We ran r2SCAN+rVV10 on C₈H₁₆N₂O₆S [C2/c] and found that its volume is 9 Å³ per atom.
We ran hybrid DFT (HSE06) on a hydrogen interstitial in double perovskite ScBa₂SbO₆ and found that its transition level above valence band (+1/-1) is 4.13 eV and its transition level below conduction band (+1/-1) is 1.22 eV.
We ran DFT (r2SCAN) on InNi₃Te₂ [I4/mmm] and found that its site moments (Te) is 0.03 μB.
When In₄Y₂O₉ [P3̄c1] is calculated with DFT (r2SCAN), the theoretical band gap is 2.2 eV.
We ran DFT (r2SCAN) on MoSc₂ [C2/m] and found that its elastic constant (C46) is -7.9 GPa.
When a tin-for-silicon substitution in amorphous lanthanum-silicon-oxygen (18.2 at.% La, 18.2 at.% Si and 63.6 at.% O) (arithmetic mean over sites) is calculated with hybrid DFT (HSE06) (remark: this method failed its lab check; a learned potential made the glass; the carrier often lies away from the defect), the transition level above valence band (+1/0) is 0.98 eV and the transition level below conduction band (+1/0) is 4.86 eV.
We ran DFT (r2SCAN) on Rh 3d core electrons in Rh₂GdB₂C [I4/mmm] (reference: rhodium, in space group 225) and found that its binding energy from the Fermi level is 306.83 eV, its binding energy shift is -0.37 eV, its initial state part of the shift is -0.77 eV and its screening part of the shift is 0.40 eV.
We ran DFT (r2SCAN) on Hf8Bi [I4/mmm] and found that its interband ε2 (3 eV) is 14 and its interband ε2 (5 eV) is 9.3.
We ran DFT (r2SCAN) on Ba₇ZrB₆O₁₈ [R3̄] and found that its quadrupole coupling size (B) is 2.53 MHz and its highest NQR line (B) is 1.30 MHz.
We ran r2SCAN+rVV10 on the GaTlSe₂ (110) surface [I4/mcm] and found that its surface ionization energy is 4.7 eV.
We ran r2SCAN+rVV10 on TbLaNBr₃ [C2/m] and found that its electron mass (along b) is 1.1 m_e, its electron mass (at 9° from a) is 1.4 m_e and its electron mass (at 9° from the normal to the ab plane) is 4.9 m_e.
When NaK₃Rb₂I₆ [C2/m] is calculated with r2SCAN+rVV10, the energy above hull is 15 meV/atom, the cohesive energy is 2.84 eV/atom, the density is 3.44 g/cm³ and the formation energy with spin-orbit coupling is -1.633 eV/atom.